Simulation summary

Compound, Symmetry, experiment, Method, Result
CrN, #194, "CrN (NaCl type, Fm-3m): cohesive energy = 5.14 eV per atom; CrN (cubic, Fm-3m): density = 6.14 g/cm³ (theoretical density)", r²SCAN, E_hull 22 meV atom⁻¹; E_coh 4.98 eV per atom; ρ 6.20 g cm⁻³
Rb₂Zn(H₂P₂O₇)₂·2H₂O, #2, -, r²SCAN, E_hull 0.0 meV atom⁻¹; E_coh 4.48 eV per atom; ρ 2.81 g cm⁻³
KGeH, P21/m, -, r2SCAN+rVV10, E_hull 0.0 meV atom⁻¹; E_coh 2.69 eV per atom; ρ 2.81 g cm⁻³
Rb₃OsH₇, #42, -, r²SCAN, E_hull 0.0 meV atom⁻¹; E_coh 2.76 eV per atom; ρ 4.44 g cm⁻³; ΔHf (incl. SOC) -0.326 eV per atom
SrCuBr₃, #33, -, r2SCAN+rVV10, E_hull 39 meV atom⁻¹; E_coh 3.66 eV per atom; ρ 4.71 g cm⁻³
FeV₆Sb₃O₂₄, #146, -, r2SCAN+U, E_hull 0.0 meV atom⁻¹; ρ 3.47 g cm⁻³; ΔHf (incl. SOC) -2.051 eV per atom
hexagonal CsNiF3, P63/mmc, -, r2SCAN+U, E_hull 8 meV atom⁻¹; ρ 4.69 g cm⁻³
C₁₆H₁₅N₅O, #2, -, r2SCAN+rVV10, E_hull 256 meV atom⁻¹; E_coh 5.02 eV per atom; ρ 1.45 g cm⁻³
BaPbMnSe₃, #63, -, r2SCAN+rVV10, E_hull 54 meV atom⁻¹; E_coh 4.11 eV per atom; ρ 6.04 g cm⁻³; ΔHf (incl. SOC) -1.256 eV per atom
Mg4HgI8, C2/m, -, r2SCAN+rVV10, E_hull 56 meV atom⁻¹; E_coh 2.58 eV per atom; ρ 4.85 g cm⁻³; ΔHf (incl. SOC) -1.048 eV per atom
Ba₈AuGa₂, #12, -, r²SCAN, E_hull 24 meV atom⁻¹; E_coh 2.63 eV per atom; ρ 4.98 g cm⁻³; ΔHf (incl. SOC) -0.316 eV per atom
Mn(BF₄)₂, #62, -, r2SCAN+U, E_hull 0.0 meV atom⁻¹; ρ 3.01 g cm⁻³